First-principles data

compound	space group	method	result
Ca4La4IrRu	I4/mmm	r2SCAN+SOC	unit cell volume 732.2 Å³; number of atoms in the cell 20
W2SeSTe2	P1	rVV10	unit cell volume 286.5 Å³; number of formula units Z 2
HfTi2MoO8	Imm2	PBEsol	unit cell volume 265.7 Å³; number of atoms in the cell 24; volume per atom 11.07 Å³
Lu$_2$MnPt$_2$	Cmce	r²SCAN	unit cell volume (Z = 4) 399.2 Å³; volume per atom 19.96 Å³
Sn$_2$ZrTiS$_4$Se$_4$	C2/m	r2SCAN+D3(BJ)	unit cell volume 568.8 Å³; number of atoms in the cell 24
rock-salt BaSe	Fm-3m	rSCAN	unit cell volume (8 atoms) 293.0 Å³; volume per atom 36.62 Å³
LaCuGe$_3$	P2/m	r²SCAN	unit cell volume (Z = 2) 201.6 Å³
HfW2N2	Immm	PET-MAD-S 1.6 (machine-learned potential)	unit cell volume (10 atoms) 120.0 Å³